Computed values

| formula | symmetry | case | functional | remark | result |
|---|---|---|---|---|---|
| ScZrS | P4/nmm | - | DFT-r2SCAN | - | interband ε2 (3 eV) 7.3; interband ε2 (5 eV) 7.6 |
| bixbyite indium oxide | No. 206 | vacancy-F pair (V_{In}–F_{O}) | DFT-HSE06 | the host may rearrange around F_O–v_In(+2); the host may rearrange around F_O–v_In(+1) | transition level above valence band (+2/+1) 0.59 eV; transition level below conduction band (+2/+1) 2.02 eV |
| Sr3Ga2P4 | No. 15 | Ga-site vacancy, in the growth that favours it most | r2SCAN with HSE06 band edges | - | formation energy with Fermi level at valence band top (charge +3) 0.96 eV; formation energy with Fermi level at valence band top (charge +2) 1.40 eV; formation energy with Fermi level at valence band top (charge +1) 1.36 eV; formation energy with Fermi level at valence band top (charge 0) 2.29 eV; formation energy with Fermi level at valence band top (charge -1) 3.05 eV; formation energy with Fermi level at valence band top (charge -2) 3.86 eV |
| YNiSb0.486Bi0.514 | F-43m | random alloy | DFT-r2SCAN | - | mixing energy 1.1 meV/atom; interaction parameter 0.013 eV per shared site; density 7.99 g/cm³; volume above Vegard's law 0.0 % |
| WCoAl5 | No. 123 | - | PET-OMat-S (machine-learned potential) | - | lowest optical phonon at the zone centre (negative if imaginary) 143.4 cm⁻¹ |
| Ba3Fe2O8 | No. 12 | - | r2SCAN+U | - | elastic constant (C44) 34.5 GPa; elastic constant (C55) 38.1 GPa; elastic constant (C66) 21.0 GPa; elastic constant (C15) 13.2 GPa; elastic constant (C25) -1.3 GPa; elastic constant (C35) 2.4 GPa |
| Ba2PaSb3 | No. 12 | - | r2SCAN+rVV10 shifted to the HSE06 gap | - | calculated onset above band gap 0.16 eV; onset of direct absorption at 10 per μm 1.25 eV; direct absorption at 589 nm 38 per μm; efficiency of an ideal solar cell 0.5 μm thick by direct absorption 27.1 % |
| palmierite-type Sr3V2O8 (01-12)/cubic CdF2 (110) | - | - | r2SCAN+rVV10 with HSE06 band edges | - | valence offset (film less substrate) 1.68 eV; conduction offset (film less substrate) 1.69 eV |